compound, space group, functional, remark, enthalpy of formation [eV per atom]
PtTe, #194, r²SCAN, -, -0.20
Mg2AsPS6, #146, mBEEF, doubtful: it includes the strain energy of another functional's geometry, -0.76